Simulation summary

iron tetraboride in Immm was studied in DFT-r2SCAN, where its unscreened intraband plasma energy equals 3.40 eV, its minimum unscreened plasma energy over polarizations equals 2.94 eV, its lowest volume plasmon energy E_p equals 9.08 eV, its solar absorptance α_s (opaque) equals 62 %, its visible transmittance T_vis at a film thickness of 10 nm equals 42 % and its width of the hyperbolic region equals 0.00 eV.